Calculated properties

rhombohedral HgMn3O7 (space group R-3, no. 148); r²SCAN+U; opposite-spin valence band edge below the VBM: 0.43 eV; opposite-spin CBM relative to the overall CBM: 0.78 eV
monoclinic Ca2NiTa2O8 (space group C2/c, no. 15); r²SCAN+U; opposite-spin valence band edge below the VBM: 0.25 eV; opposite-spin CBM relative to the overall CBM: 0.57 eV
monoclinic Ag2CdGaF8 (space group P2/m, no. 10); r2SCAN; opposite-spin valence band edge below the VBM: 0.37 eV; opposite-spin CBM relative to the overall CBM: 2.09 eV
CsPb2TiCl8 (space group P-1); r²SCAN+U+rVV10; opposite-spin valence band edge below the VBM: 1.25 eV; opposite-spin CBM relative to the overall CBM: 0.54 eV
triclinic Ba4ZnPu3O12 (space group P-1, no. 2); r²SCAN+U; opposite-spin valence band edge below the VBM: 0.44 eV; opposite-spin CBM relative to the overall CBM: 0.02 eV
C22H16CuN10O6 (space group P-1); r²SCAN+rVV10; opposite-spin valence band edge below the VBM: 0.13 eV; opposite-spin CBM relative to the overall CBM: 0.82 eV
CsCeMo2O8 (space group P-3m1); r²SCAN+U; opposite-spin valence band edge below the VBM: 3.21 eV; opposite-spin CBM relative to the overall CBM: 0.04 eV
orthorhombic CsBaMnO4 (space group Pnma, no. 62); r²SCAN+U; opposite-spin valence band edge below the VBM: 1.27 eV; opposite-spin CBM relative to the overall CBM: 0.84 eV
trigonal LiTlUBr6 (space group P-31c, no. 163); r²SCAN+U; opposite-spin valence band edge below the VBM: 0.41 eV; opposite-spin CBM relative to the overall CBM: 1.02 eV
Rb2UBr5F (space group Cm); r²SCAN+U; opposite-spin valence band edge below the VBM: 1.06 eV; opposite-spin CBM relative to the overall CBM: 0.86 eV
triclinic K2MnSi4O10 (space group P-1, no. 2); r²SCAN+U; opposite-spin valence band edge below the VBM: 1.79 eV; opposite-spin CBM relative to the overall CBM: 0.14 eV
orthorhombic SrIn2NpF8 (space group Pmmm, no. 47); r²SCAN+U; opposite-spin valence band edge below the VBM: 0.10 eV; opposite-spin CBM relative to the overall CBM: 0.91 eV